Calculated properties

tetragonal barium dioxide (BaO2) (I4/mmm) by r2SCAN => isochoric heat capacity (50 K) 18.3 J/(mol K), isochoric heat capacity (100 K) 41.7 J/(mol K), isochoric heat capacity (200 K) 58.8 J/(mol K), isochoric heat capacity (298 K) 64.5 J/(mol K), isochoric heat capacity (600 K) 71.1 J/(mol K), isochoric heat capacity (1000 K) 73.5 J/(mol K); vs lab value: heat capacity 66.9 J/(mol K) (298 K)
TaTiMoS6 (P3m1) by PBEsol+DMFT => electronic heat capacity coefficient γ 5.877 mJ/(mol K²)
N6NbY5 (C2/m) by r2SCAN => energy above hull 45 meV/atom, cohesive energy 6.46 eV/atom, states at Fermi level 0.23 per eV per atom, unenhanced Sommerfeld coefficient 6.6 mJ/(mol K²), density 6.28 g/cm³
Co2FeNPd (P4/mmm) by r2SCAN => energy above hull 10 meV/atom, cohesive energy 4.70 eV/atom, states at Fermi level 0.56 per eV per atom, unenhanced Sommerfeld coefficient 6.65 mJ/(mol K²), density 8.85 g/cm³
In2Na3 (P4_132) by r2SCAN, harmonic, at constant volume => harmonic heat capacity at 298 K by r2SCAN 122.0 J/(mol K)
AlB6O18ScSr6 (R-3) by harmonic phonons in HSE06 (as a correction to r2SCAN's) => vibrational entropy at 298 K by HSE06 560 J/(mol K), harmonic heat capacity at 298 K by HSE06 531 J/(mol K), ratio of the lowest phonon gap's upper edge to its lower (1 if there is no gap) by HSE06 1.2, highest phonon at Γ without the LO shift by HSE06 1358 cm⁻¹, most imaginary phonon (negative, or 0 if there is none) by HSE06 0 cm⁻¹, lowest optical phonon at Γ (negative if imaginary) by HSE06 100 cm⁻¹
SrPdSbO6 (P312) by r2SCAN => energy above hull 94 meV/atom, cohesive energy 4.32 eV/atom, states at Fermi level 0.58 per eV per atom, unenhanced Sommerfeld coefficient 12.42 mJ/(mol K²), density 5.33 g/cm³, formation energy with spin-orbit coupling -1.485 eV/atom
GeHoLi (P-62m) by r2SCAN => isochoric heat capacity (50 K) 21.3 J/(mol K), isochoric heat capacity (100 K) 42.3 J/(mol K), isochoric heat capacity (200 K) 61.2 J/(mol K), isochoric heat capacity (298 K) 67.8 J/(mol K), isochoric heat capacity (600 K) 72.9 J/(mol K), isochoric heat capacity (1000 K) 74.1 J/(mol K)
amorphous Ge33Te31As30Sb6 by r2SCAN+rVV10 (remark: a learned potential made the glass) => vibrational entropy at 300 K 5.09 k_B per atom, zero-point energy 24.1 meV/atom
Au2Ga3Mg (Immm) by r2SCAN => energy above hull 47 meV/atom, cohesive energy 3.13 eV/atom, states at Fermi level 0.26 per eV per atom, unenhanced Sommerfeld coefficient 3.60 mJ/(mol K²), density 9.55 g/cm³, formation energy with spin-orbit coupling -0.308 eV/atom
Al11Nb4Ti9 (Cmmm) by r2SCAN => energy above hull 59 meV/atom, cohesive energy 4.84 eV/atom, states at Fermi level 0.52 per eV per atom, unenhanced Sommerfeld coefficient 29.5 mJ/(mol K²), density 4.62 g/cm³
CoNi2RuSi8 (R-3m), at 3 GPa by PBEsol+DMFT => electronic heat capacity coefficient γ 7.24 mJ/(mol K²)
Ca4NiO5 (R-3m) by PET-OMat, harmonic, at constant volume, on a structure that the potential relaxed and DFT didn't => harmonic heat capacity at 298 K by a learned potential 212 J/(mol K)
CaIn6 (P4/nbm) by r2SCAN => cohesive energy 2.60 eV/atom, states at Fermi level 0.37 per eV per atom, unenhanced Sommerfeld coefficient 6.09 mJ/(mol K²), density 6.32 g/cm³
NbNi2(001) slab (I4/mmm), d_slab = 7.8 Å by PBEsol+DMFT => electronic heat capacity coefficient γ 10.362 mJ/(mol K²)
NbSi2 (P21/m) by PBEsol+DMFT => electronic heat capacity coefficient γ 3.165 mJ/(mol K²); vs lab value: NbSi2 (P6222): Sommerfeld coefficient 3.45 mJ/(mol K²) (low-temperature specific heat)
amorphous Si70Zr21B9 oxynitride with 16% N by r2SCAN+rVV10 (remark: a learned potential made the glass) => vibrational entropy at 300 K 1.72 k_B per atom, zero-point energy 100 meV/atom
AuInMg (F-43m) by PET-OMAD-S (machine-learned potential) => lowest optical phonon at the zone centre (negative if imaginary) 126.2 cm⁻¹, mean linear thermal expansion coefficient at 300 K 20.28 10⁻⁶/K, mean Grüneisen parameter at 300 K 2.240, heat capacity at constant pressure at 300 K 74.91 J/(mol K), entropy at 298.15 K 120.93 J/(mol K)
As4Fe4HfTi2 (Pm) by r2SCAN => energy above hull 49 meV/atom, cohesive energy 4.74 eV/atom, states at Fermi level 0.40 per eV per atom, unenhanced Sommerfeld coefficient 10.3 mJ/(mol K²), density 7.71 g/cm³, formation energy with spin-orbit coupling -0.572 eV/atom
stannite-type CuInSe4Zn2 by r2SCAN => vibrational entropy (50 K) 43.2 J/(mol K), vibrational entropy (100 K) 116.0 J/(mol K), vibrational entropy (200 K) 228.0 J/(mol K), vibrational entropy (298 K) 302.4 J/(mol K), vibrational entropy (600 K) 437.6 J/(mol K), vibrational entropy (1000 K) 539.2 J/(mol K)
TaCuAu2 (P4/mmm) by r2SCAN => energy above hull 47 meV/atom, cohesive energy 4.73 eV/atom, states at Fermi level 0.48 per eV per atom, unenhanced Sommerfeld coefficient 4.56 mJ/(mol K²), density 16.68 g/cm³, formation energy with spin-orbit coupling -0.079 eV/atom
BaIrRhO6 (P312) by PBEsol+DMFT => electronic heat capacity coefficient γ 8.307 mJ/(mol K²)
Hf3N4Nb (Pmmm) by PBEsol+DMFT => electronic heat capacity coefficient γ 6.440 mJ/(mol K²)
Ga5HfTi2 (I4mm), same cell size and shape as Sc2HfGa5 by PBEsol+DMFT => electronic heat capacity coefficient γ 13.760 mJ/(mol K²)
Pd3Ga7 by r2SCAN => volume change on forming from the elements -5.59 %, heat of formation -406 kJ/mol, energy above competing phases -22 kJ/mol
amorphous Te78S11Se6As5 by r2SCAN+rVV10 (remark: a learned potential made the glass) => vibrational entropy at 300 K 5.89 k_B per atom, zero-point energy 19.5 meV/atom
BaFNSr (R3m) by PBEsol => lowest optical phonon at the zone centre (negative if imaginary) 84.86 cm⁻¹, mean linear thermal expansion coefficient at 300 K 19.65 10⁻⁶/K, thermal expansion coefficient across the c axis at 300 K 18.29 10⁻⁶/K, thermal expansion coefficient along the c axis at 300 K 22.37 10⁻⁶/K, mean Grüneisen parameter at 300 K 1.536, heat capacity at constant pressure at 300 K 95.12 J/(mol K)
PPtY (P-6m2) by r2SCAN => isochoric heat capacity (50 K) 26.1 J/(mol K), isochoric heat capacity (100 K) 48.6 J/(mol K), isochoric heat capacity (200 K) 64.5 J/(mol K), isochoric heat capacity (298 K) 69.6 J/(mol K), isochoric heat capacity (600 K) 73.5 J/(mol K), isochoric heat capacity (1000 K) 74.4 J/(mol K)
La2PRu (Amm2) by PBEsol+DMFT => electronic heat capacity coefficient γ 6.644 mJ/(mol K²)
Co3HgZn2Zr3 (Amm2), (001) in-plane biaxial strain of -4.5% by PBEsol+DMFT => electronic heat capacity coefficient γ 21.141 mJ/(mol K²)
CaGeMg2 (P4/nmm) by r2SCAN => energy above hull 94 meV/atom, cohesive energy 2.75 eV/atom, states at Fermi level 0.14 per eV per atom, unenhanced Sommerfeld coefficient 1.28 mJ/(mol K²), density 2.76 g/cm³
Ga2Mg3Sr (C2/m) by r2SCAN => energy above hull 16 meV/atom, cohesive energy 2.41 eV/atom, states at Fermi level 0.34 per eV per atom, unenhanced Sommerfeld coefficient 4.80 mJ/(mol K²), density 3.44 g/cm³